DFT results

L12-ordered AgAu3 by r²SCAN => real part of the dielectric function at 633 nm -13, imaginary part of the dielectric constant at a wavelength of 633 nm 1.9
orthorhombic ScFeB2 (Pnma, No. 62) by r²SCAN => atomic volume 10.2 Å³/atom